AlPdAgZr (space group I-4m2, no. 119), keeping the ZrRhPdAl lattice
functional: DFT-PBEsol
room-temperature resistivity: 37 micro-ohm cm

Sc4AsTe3 (space group Cmmm, no. 65)
functional: PBEsol with spin–orbit coupling
room-temperature resistivity: 40 micro-ohm cm

Pd5Au2In (space group I4/mmm)
functional: PBEsol with spin–orbit coupling
room-temperature resistivity: 10 micro-ohm cm

Ti3WC4 (space group I4/mmm, no. 139)
functional: DFT-r2SCAN
room-temperature resistivity: 29 micro-ohm cm

W3Ti2 (space group R-3m, no. 166)
functional: DFT-PBEsol
room-temperature resistivity: 23 micro-ohm cm

V2W3C5 (space group P-6m2, no. 187)
functional: DFT-r2SCAN
room-temperature resistivity: 62 micro-ohm cm

Au7Rb3 (space group Cmmm, no. 65)
functional: DFT-r2SCAN
room-temperature resistivity: 35 micro-ohm cm